Q: What does r2SCAN+rVV10 shifted to the HSE06 gap give for CaYAgTe2S [Cmcm]?
A: The n(0) is 2.86, the ion-clamped dielectric constant is 8.16, the index of refraction n for 589 nm light is 3.36, the birefringence Δn at long wavelengths is 0.179, the Δn at 589 nm is 0.453 and the direct absorption edge (α = 1 μm⁻¹) is 2.04 eV.

Task: estimate the r2SCAN+rVV10 shifted to the HSE06 gap result for PdTeIBr [P-1].
Answer: n(0) 3.68, ion-clamped dielectric constant 13.5, index of refraction n for 589 nm light 4.45, birefringence Δn at long wavelengths 0.884, Δn at 589 nm 0.823 and direct absorption edge (α = 1 μm⁻¹) 1.27 eV